Simulation summary

crystal & symmetry & system & method & result & observed \\
\hline
HfZr2Al & P4/mmm & - & r²SCAN & interband ε2 (0.5 eV) 31; interband ε2 (0.75 eV) 43; interband ε2 (1 eV) 35; interband ε2 (1.25 eV) 34; interband ε2 (1.5 eV) 29; interband ε2 (2 eV) 23 & - \\
CaHf(BO3)2 & R-3 & holes & r²SCAN + SOC & Seebeck coefficient at 300 K (doping 1e+18 per cm³) 696 μV/K; Seebeck coefficient at 300 K (doping 1e+19 per cm³) 498 μV/K; Seebeck coefficient at 300 K (doping 1e+20 per cm³) 304 μV/K; Seebeck coefficient at 300 K (doping 1e+21 per cm³) 136 μV/K & - \\
Co$_4$Fe & I4/mmm, tetragonal & - & r²SCAN + SOC & spin magnetisation 2.21 T & Fe0.2Co0.8 (alloy): saturation moment per atom 1.95 μB \\
(001)-oriented Mg$_2$Ba$_2$P$_3$ surface & C2/m, monoclinic & outermost layer P, subsurface Mg and Ba, from the bulk band edges & HSE & surface electron affinity 3.80 eV & - \\
Cu3SiSe4 & I-42m & - & r²SCAN & reflectance (450 nm) 24 %; reflectance (550 nm) 22 %; reflectance (633 nm) 15 %; reflectance (650 nm) 14 % & - \\
TiPoO4 & Cc & - & r²SCANh & formation energy -2.12 eV per atom & - \\
AlHg$_2$CuTe$_4$ & Pmn2$_1$, orthorhombic & temperature: 300 K & r²SCAN+rVV10 & median free path (heat carriers) 53 nm; median speed (heat carriers) 1.4 km/s; median lifetime (heat carriers) 29 ps & - \\
ZnLaPO & P4/nmm, tetragonal & temperature: 300 K & r²SCAN & lattice thermal conductivity 7.9 W/(m K); isotopically pure lattice thermal conductivity 8.1 W/(m K); lattice thermal conductivity in 100 nm grains 5.5 W/(m K); lattice thermal diffusivity 3.9 mm²/s; isochoric heat capacity 2.04 MJ/(m³ K); heat capacity weighted anharmonic linewidth percent of frequency 2.0 & - \\
Sr2AuGa2 & C2/m & - & r²SCAN & wavelength (dip in reflectance) 390 nm; reflectance (dip in reflectance) 28 % & - \\
NbIr & P4/mmm & +1.6% biaxial strain in the (110) plane & HSE & lowest optical phonon at the zone centre (negative if imaginary) 142.0 cm⁻¹ & - \\
Lu4HfN4 & I4/m & - & Eliashberg theory (on r²SCAN's linear response, with PBEsol's spin-orbit correction) & Sommerfeld coefficient γ in r2SCAN, with any correction for spin-orbit coupling 7.39 mJ/(mol K²); superconducting temperature by anisotropic Eliashberg theory in r2SCAN, with any correction for spin-orbit coupling 0.3 K; electron-phonon coupling λ 0.36; superconducting temperature by isotropic Eliashberg theory in r2SCAN, with any correction for spin-orbit coupling 0.2 K; London penetration depth without defects in r2SCAN, with any correction for spin-orbit coupling 66 nm; coherence length without defects in r2SCAN, with any correction for spin-orbit coupling 2567 nm & - \\
Ru$_2$C & Pnnm, orthorhombic & in the Co$_2$C lattice & r²SCAN & lowest optical phonon at the zone centre (negative if imaginary) 163.3 cm⁻¹ & - \\